Simulation summary

formula & symmetry & system & functional & remark & result & lab value \\
\hline
RuNb₄Ti₄ & Fmmm, orthorhombic & - & r2SCAN & - & calculated band gap E_g 0.00 eV & - \\
GaSc₄Te₃ & Pm-3m, cubic & - & r²SCAN+rVV10 & - & net magnetic moment μ 0.00 μB/atom & - \\
InRh₂ & Pnma, orthorhombic & - & r2SCAN & - & Rh 4d partial density of states at the Fermi level per eV per Rh atom 1.22; In 5s partial density of states at the Fermi level per eV per In atom 0.073; In 5p partial density of states at the Fermi level per eV per In atom 0.16 & - \\
LaSi2P6 & Cmc21 & interstitial H, in the growth that favours it most & r²SCAN with HSE06 band edges & - & formation energy for E_F in the middle of the band gap 1.18 eV & - \\
V3Cr2Pd & P4/mmm & - & r2SCAN & - & reflectance at 450 nm 57 %; reflectance at 550 nm 55 %; reflectance at 633 nm 54 %; reflectance at 650 nm 55 % & - \\
VTiCa₂O₆ & P2₁/m, monoclinic & - & r²SCAN+U & - & energy above the convex hull 10 meV atom⁻¹; theoretical density 4.16 g/cm³ & - \\
Al₆NaRb₂F₂₁ & C2, monoclinic & rubidium antisite on the sodium site (RbNa) & r²SCAN with HSE06 band edges & By its imaginary polar vibration the perfect crystal would distort at 0 K, and these numbers are for the undistorted form & (+/0) defect level above the top of the valence band 2.15 eV; (+/0) defect level below the bottom of the conduction band 7.41 eV & - \\
MoSbOF₉ & P2₁/c, monoclinic & - & r²SCAN+rVV10 & - & conduction-band effective mass along c 32 m₀; electron effective mass along [010] 35 m₀ & - \\
PdNbTi₂ & Fm-3m, cubic & - & r2SCAN & - & formation energy -0.26 eV atom⁻¹ & - \\
Li₄Ni₃SbP₄O₁₆ & Pm, monoclinic & - & r²SCAN+U & - & J_s 0.039 T & - \\
ordered CuIn₀.₅Ga₀.₅S₂ & #82 & substitutional praseodymium on the indium site, in the growth environment that most promotes this defect & r²SCAN with HSE06 band edges & - & formation energy (charge 0, Fermi level at VBM) 1.26 eV; formation energy (charge -1, Fermi level at VBM) 3.86 eV & - \\
Mg₅EuSb₄ & P-3m1, trigonal & - & HSE06 & - & calculated band gap E_g 0.57 eV & - \\
Ta4Pd3S16 & C2/m & - & r²SCAN+rVV10 & - & first-neighbor distance r(Ta–S) 2.31 angstrom; first-neighbor distance r(Pd–S) 2.38 angstrom & - \\
Ga₂Au₄Ba₃ & C2/m, monoclinic & - & r2SCAN & - & CIE L* 80; CIE 1976 a* coordinate -1; color parameter b* 13; C*_ab 13 & - \\
Bi₄Ca₂Sr₃ & P2₁/c, monoclinic & - & HSE06 & - & calculated band gap E_g 0.32 eV & - \\
SrHI & P4/nmm & holes & HSE06 + SOC & - & maximum PF/τ at 300 K 3.9 ×10¹⁰ W/(m K² s); maximum PF/τ at 600 K 10 ×10¹⁰ W/(m K² s); maximum PF/τ at 900 K 19 ×10¹⁰ W/(m K² s) & - \\
Ni5IrZn4 & P4/mmm & - & r2SCAN & - & density of electronic states at ε_F 0.54 per eV per atom & - \\
In₃AgCa & I4mm, tetragonal & - & r2SCAN & - & spectral width of the indefinite-permittivity range 0.00 eV; mean imaginary part of the interband dielectric function from 800 to 2500 nm 24 & - \\
Pd₂Mo₃N & P4₁32, cubic & - & r2SCAN & - & average second-order on-site IFC of Mo atoms 203 N/m; average second-order on-site IFC of Pd atoms 219 N/m; average second-order on-site IFC of N atoms 208 N/m & - \\
superhydrous phase B (Mg₁₀Si₃O₁₈H₄) & Pnnm, orthorhombic & - & r2SCAN & - & shear modulus 99.5 GPa; elastic modulus 245 GPa; Poisson's ratio 0.23; theoretical density 3.31 g/cm³; bulk modulus B 152 GPa; universal elastic anisotropy (A_U) 0.04 & shear modulus = 96.99 GPa (superhydrous B, Hill average of single-crystal elastic constants), Poisson's ratio = 0.24 (superhydrous B, Hill average of single-crystal elastic constants), density = 3.327 g/cm³ (superhydrous phase B), bulk modulus = 153.83 GPa (superhydrous B, Hill average of single-crystal elastic constants) \\
Ca4AuGa & C2/c & - & r2SCAN & - & ρ × λ (worst axis) 32.9 ×10⁻¹⁶ Ω m² & - \\
LiLuF4 & P2/c & - & r2SCAN & doubtful: it includes the strain energy of another functional's geometry & formation energy -3.97 eV atom⁻¹ & - \\
W5B4C3 & P-6m2 & - & r2SCAN & - & formation energy -0.27 eV atom⁻¹ & - \\
SiC₂N₄(100) [Pn-3m] on Cs₂HgO₂(001) [I4/mmm] & - & - & r²SCAN+rVV10 & - & minimum interfacial distance 3.08 angstrom & - \\
C₁₃H₁₃AgN₄O₃S & P-1, triclinic & (-111) surface, top layer half a plane of H, then CH, from the bulk band edges & HSE06 & - & surface electron affinity (EA) 3.16 eV & - \\
Zn₂La₂O₅ & Pnma, orthorhombic & (010) surface, top layer ZnO, then O, from the bulk band edges & HSE06 & - & surface electron affinity (EA) 1.97 eV & - \\
amorphous Se₅₅Te₄₀In₅ & - & - & r²SCAN+rVV10 & a learned potential made the glass & density (d) 5.098 g/cm³; Young's modulus E 16.919 GPa; average coordination number Z 2.300; average nearest-neighbor bond length 2.610 angstrom; formation energy 0.028 eV atom⁻¹ & - \\
EuCuW2O8 & P-1 & - & r²SCAN+U & - & magnitude of m_s(Eu) with SOC 6.18 μ_B; magnitude of m_s(Cu) with SOC 0.25 μ_B; net spin magnetic moment including spin–orbit interaction 5.98 μB per formula unit & - \\
4H-SiC covered by a-La₀.₇Zr₀.₃O₁.₆₅ & - & - & r²SCAN with hybrid band edges & a learned potential made the glass & valence band discontinuity ΔE_v (positive if higher in 4H-SiC) 2.032 eV & - \\
AlP(110) [F-43m]/AgGaS₂(101) [I-42d] interface & - & - & r²SCAN+rVV10 with HSE06 band edges & - & valence band discontinuity ΔE_v (positive if higher in AlP) -0.15 eV; conduction band discontinuity ΔE_c (positive if higher in AlP) -0.15 eV & - \\
Ho3CoI3 & P21/m & - & r2SCAN & 4f moments left out & largest atom-resolved magnetic moment 0.50 μ_B; J_s 0.00 T; unsigned degree of spin polarisation at E_F 0.00 %; E(lowest non-FM order) − E(FM) -8 meV per magnetic atom & - \\
IrRhCuS₄ & Imma, orthorhombic & - & r2SCAN & - & single-crystal elastic constant C11 173 GPa; single-crystal elastic constant C12 91.8 GPa; single-crystal elastic constant C13 92.5 GPa; single-crystal elastic constant C22 200 GPa; single-crystal elastic constant C23 88.6 GPa; single-crystal elastic constant C33 186 GPa & - \\